{"formula": "Si₄Ge₃Sn", "sg": "Pm, no. 6", "xc": "GFN1-xTB (tight binding)", "cell volume [Å³]": 191.1, "number of atoms in the cell": 8, "volume per atom [Å³]": 23.88}
{"formula": "CaCuH₃", "sg": "Pm3̄m, no. 221", "xc": "DFT (PBE)", "volume of the unit cell (Z = 1) [Å³]": 47.40, "volume per atom [Å³]": 9.480}
{"formula": "GdCu5", "sg": "P6/mmm", "xc": "SevenNet-l3i5 (machine-learned potential)", "cell volume V [Å³]": 90.73, "number of atoms in the cell": 6, "volume per atom [Å³]": 15.12}
{"formula": "rock salt mercuric sulfide", "sg": "Fm3̄m, no. 225", "xc": "vdW-DF3-opt1", "unit-cell volume (8 atoms) [Å³]": 166.1}
{"formula": "AgLiO", "sg": "P6₃/mmc, no. 194", "xc": "MACE-MPA-0 (machine-learned potential)", "volume of the conventional unit cell (6 atoms) [Å³]": 70.15, "volume per atom [Å³]": 11.69}
{"formula": "TiTaNi2Si2", "sg": "Amm2", "xc": "rVV10", "volume of the conventional unit cell [Å³]": 168.1, "number of formula units Z": 2}
{"formula": "Ta₇Ru₆B₈", "sg": "P6/m, no. 175", "xc": "r²SCAN+rVV10", "cell volume [Å³]": 242.3, "number of atoms in the cell": 21, "volume per atom [Å³]": 11.54}
{"formula": "CrFe₆Ge₆", "sg": "P6/mmm, no. 191", "xc": "r2SCAN meta-GGA", "cell volume (13 atoms) [Å³]": 176.0}